First-principles data

| formula | symmetry | method | film extinction coefficient at 248 nm | film refractive index at 248 nm |
|---|---|---|---|---|
| Fe2Co5Ge | Pbam | r2SCAN, with independent particles | 1.98 | 1.51 |
| PZT 75/25 (Pb4Zr3TiO12) | I4mm | r2SCAN with the gap of HSE06, with independent particles | 0.48 | 3.24 |
| BaBi3O4SeI | C2/m | r2SCAN with the gap of HSE06, with independent particles | 1.34 | 2.81 |